crystal	symmetry	theory	result
YBiTe3	P21/m	r2SCAN+rVV10	Y a-axis RMS displacement at 298 K 0.107 angstrom; rms displacement of Y along the b axis at 298 K 0.105 angstrom; √⟨u_c²⟩ of Y at 298 K 0.128 angstrom; Bi a-axis RMS displacement at 298 K 0.145 angstrom; rms displacement of Bi along the b axis at 298 K 0.124 angstrom; √⟨u_c²⟩ of Bi at 298 K 0.134 angstrom
Ca2BiCrO6	P21/m	r2SCAN+U	Cr a-axis RMS displacement at 298 K 0.060 angstrom; rms displacement of Cr along the b axis at 298 K 0.065 angstrom; √⟨u_c²⟩ of Cr at 298 K 0.059 angstrom; O a-axis RMS displacement at 298 K 0.083 angstrom; rms displacement of O along the b axis at 298 K 0.091 angstrom; √⟨u_c²⟩ of O at 298 K 0.083 angstrom
ordered Mg0.5Cd0.5SnP2	I-4	r2SCAN+rVV10	√⟨u_c²⟩ of P at 298 K 0.101 angstrom; rms vibrational amplitude of phosphorus in a direction perpendicular to c at 298 K 0.099 angstrom
K2Na(NH2)3	P42/m	DFT (r2SCAN)	√⟨u_c²⟩ of K at 298 K 0.184 angstrom; rms vibrational amplitude of potassium in a direction perpendicular to c at 298 K 0.158 angstrom; √⟨u_c²⟩ of Na at 298 K 0.155 angstrom; rms vibrational amplitude of sodium in a direction perpendicular to c at 298 K 0.150 angstrom; √⟨u_c²⟩ of N at 298 K 0.175 angstrom; rms vibrational amplitude of nitrogen in a direction perpendicular to c at 298 K 0.162 angstrom
Be2(BO3)(OH)·H2O	P1	r2SCAN+rVV10	B a-axis RMS displacement at 298 K 0.061 angstrom; rms displacement of B along the b axis at 298 K 0.061 angstrom; √⟨u_c²⟩ of B at 298 K 0.095 angstrom; O a-axis RMS displacement at 298 K 0.083 angstrom; rms displacement of O along the b axis at 298 K 0.086 angstrom; √⟨u_c²⟩ of O at 298 K 0.111 angstrom
ScSbO4	P21/c	DFT (r2SCAN)	O a-axis RMS displacement at 298 K 0.073 angstrom; rms displacement of O along the b axis at 298 K 0.078 angstrom; √⟨u_c²⟩ of O at 298 K 0.074 angstrom
ZnSnSbP	I212121	r2SCAN+rVV10	Sb a-axis RMS displacement at 298 K 0.102 angstrom; rms displacement of Sb along the b axis at 298 K 0.104 angstrom; √⟨u_c²⟩ of Sb at 298 K 0.097 angstrom; P a-axis RMS displacement at 298 K 0.097 angstrom; rms displacement of P along the b axis at 298 K 0.098 angstrom; √⟨u_c²⟩ of P at 298 K 0.100 angstrom
NdBi2O4Cl	P4/mmm	DFT (r2SCAN)	√⟨u_c²⟩ of Nd at 298 K 0.092 angstrom; rms vibrational amplitude of neodymium in a direction perpendicular to c at 298 K 0.070 angstrom; √⟨u_c²⟩ of Bi at 298 K 0.080 angstrom; rms vibrational amplitude of bismuth in a direction perpendicular to c at 298 K 0.079 angstrom; √⟨u_c²⟩ of O at 298 K 0.098 angstrom; rms vibrational amplitude of oxygen in a direction perpendicular to c at 298 K 0.081 angstrom
CaZn2WN4	Pmn21	DFT (r2SCAN)	W a-axis RMS displacement at 298 K 0.058 angstrom; rms displacement of W along the b axis at 298 K 0.064 angstrom; √⟨u_c²⟩ of W at 298 K 0.065 angstrom; N a-axis RMS displacement at 298 K 0.079 angstrom; rms displacement of N along the b axis at 298 K 0.086 angstrom; √⟨u_c²⟩ of N at 298 K 0.087 angstrom
Ba2LaAlTe5	Cmc21	r2SCAN+rVV10	Al a-axis RMS displacement at 298 K 0.116 angstrom; rms displacement of Al along the b axis at 298 K 0.123 angstrom; √⟨u_c²⟩ of Al at 298 K 0.135 angstrom; Te a-axis RMS displacement at 298 K 0.111 angstrom; rms displacement of Te along the b axis at 298 K 0.124 angstrom; √⟨u_c²⟩ of Te at 298 K 0.126 angstrom
La2ZrO5	Pnma	DFT (r2SCAN)	O a-axis RMS displacement at 298 K 0.106 angstrom; rms displacement of O along the b axis at 298 K 0.088 angstrom; √⟨u_c²⟩ of O at 298 K 0.096 angstrom
Zr2InC MAX phase	P63/mmc	DFT (r2SCAN)	√⟨u_c²⟩ of Zr at 298 K 0.057 angstrom; rms vibrational amplitude of zirconium in a direction perpendicular to c at 298 K 0.057 angstrom; √⟨u_c²⟩ of In at 298 K 0.067 angstrom; rms vibrational amplitude of indium in a direction perpendicular to c at 298 K 0.102 angstrom; √⟨u_c²⟩ of C at 298 K 0.072 angstrom; rms vibrational amplitude of carbon in a direction perpendicular to c at 298 K 0.064 angstrom